Simulation summary

Compound; Symmetry; Theory; Exfoliation energy per unit area [meV/Å^2]
rhombohedral GeI₂La₂; R3̄m, #166; vdW-DF3-opt2; 13.8
tetragonal CIPa; P4/nmm, #129; r²SCAN+rVV10; 18.7
PdO2; P-3m1; rev-vdW-DF2; 20.4
monoclinic thorium tritelluride; P2₁/m, #11; r²SCAN+rVV10; 18.0